Simulation summary

- B1 zirconium carbide, (001)-plane biaxial strain: +0.75%: PBEsol+SOC calculated bandgap energy 0.00 eV
- Na3LuO3 in P63/mmc: DFT-r2SCAN calculated bandgap energy 1.61 eV
- Y3Pt2Ge2Sb in Cmcm: DFT-r2SCAN calculated bandgap energy 0.00 eV
- BaFCl in P4/nmm, (001) plane strained biaxially by +2.25%, remaining dimensions unchanged: HSE06@PBE calculated bandgap energy 6.92 eV
- HfZrSnSe6 in P3m1, (0001) plane strained biaxially by +2%, remaining dimensions unchanged: DFT (LDA) calculated bandgap energy 0.16 eV
- LaP5 (lanthanum pentaphosphide) in P21/m: DFT-HSE06 calculated bandgap energy 0.45 eV
- Ga3AsSb2 in I-4m2, lattice parameters set to In3AsSb2 values: optB88-vdW calculated bandgap energy 0.00 eV
- BeMoN2 in R3m: DFT-HSE06 calculated bandgap energy 1.75 eV